Within DFT-r2SCAN, N4 Sr2 Ti1 W1 [P4mm, #99] is found to have an optical transmission window width above the lowest-energy plasmon of 0.00 eV, an energy width of the hyperbolic regime of 0.65 eV, a CIE 1976 a,b chroma of 29, a CIELAB lightness of 61, a CIELAB a* of 1 and a b* color value (+ yellow, − blue) of 29.

ordered Mg$_{0.5}$Zn$_{0.5}$Sc$_{3}$Ti$_{4}$N$_{8}$ [P222, #16] was studied in DFT-r2SCAN, where its optical transmission window width above the lowest-energy plasmon equals 0.00 eV, its energy width of the hyperbolic regime equals 0.00 eV, its CIE 1976 a,b chroma equals 13, its CIELAB lightness equals 56, its CIELAB a* equals -13 and its b* color value (+ yellow, − blue) equals -2.

Within DFT-r2SCAN, Cl4 Cu7 S3 [I$\bar{4}$m2, #119] is found to have an optical transmission window width above the lowest-energy plasmon of 0.19 eV, an energy width of the hyperbolic regime of 0.31 eV, a CIE 1976 a,b chroma of 28, a CIELAB lightness of 42, a CIELAB a* of -23 and a b* color value (+ yellow, − blue) of 16.